Computed values

GaHfS3 (#164) was studied in r2SCAN+rVV10, where its formation energy equals -1.39 eV/atom.
Mg2Ni4GeO8 (#139) was studied in a study of an altermagnet's splitting in HSE06 (with r2SCAN+U's k-mesh correction), where its HSE06-calculated average altermagnetic (AM) splitting of opposite-spin bands equals 0.053 eV.
CdTe (+3% uniaxial deformation along [001]) was studied in PBEsol, where its Poisson's ratio (Hill) equals 0.344, its polycrystalline longitudinal sound velocity equals 3.205 km s⁻¹, its transverse acoustic velocity vT in polycrystalline form equals 1.562 km s⁻¹ and its Debye temperature ΘD from the average sound velocity equals 160.4 K. Experimentally, unstrained CdTe (F-43m) has a Debye temperature of 162.7 K (single crystal, from elastic constants). Experimentally, unstrained CdTe (zincblende, F-43m) has a Poisson's ratio of 0.41, a longitudinal speed of sound of 3.35 km/s and a transverse speed of sound of 1.7 km/s (300 K).
The Ga_Cd defect in CdInAlO4 (#74) (1 of 4 replaced) was studied in PW91 (remark: doubtful: it includes the strain energy of another functional's geometry), where its substitution energy E_sub equals -0.18 eV.